{"compound": "Li5Pt2H9", "space_group": "I4/mcm", "method": "r2SCAN", "vibrational Helmholtz free energy at 50 K [meV/atom]": 130, "vibrational Helmholtz free energy at 100 K [meV/atom]": 128, "vibrational Helmholtz free energy at 200 K [meV/atom]": 121, "vibrational Helmholtz free energy at 298 K [meV/atom]": 107, "vibrational Helmholtz free energy at 600 K [meV/atom]": 40, "vibrational Helmholtz free energy at 1000 K [meV/atom]": -96}
{"compound": "V2W8Mo2O35(001) surface", "space_group": "C2", "method": "band alignment in G0W0 (on r2SCAN's bands)", "surface G0W0 ionization potential [eV]": 9.95, "EA (G0W0, most stable surface) [eV]": 6.71}
{"compound": "Fddd Sc2Se3(001) on Fm-3m MgS(100)", "method": "r2SCAN+rVV10 with HSE06 band edges", "VBM of Sc2Se3 relative to MgS [eV]": 1.13, "CBM of Sc2Se3 relative to MgS [eV]": -1.45}
{"compound": "AgPbBiCl6", "space_group": "P-31c", "method": "r2SCAN+rVV10", "in-plane electron effective mass m*_ab [mₑ]": 1.3, "electron mass parallel to the c-axis [mₑ]": 0.63}
{"compound": "Sc3Rh2Ga9", "space_group": "Immm", "method": "r2SCAN", "average interband dielectric loss factor ε″ over the 800–2500 nm band": 30}
{"compound": "Ni9Cu2Ga", "space_group": "P4/mmm", "method": "r2SCAN", "density of states at the Fermi level [per eV per atom]": 0.74}
{"compound": "CaPd2Al", "space_group": "P63/mmc", "method": "r2SCAN", "V/N [Å³/atom]": 19.5}
{"compound": "BaAgScTe3(10-1) surface", "space_group": "P21/m", "system": "Ba termination above Te", "method": "r2SCAN+rVV10", "E_surf [J m⁻²]": 0.63}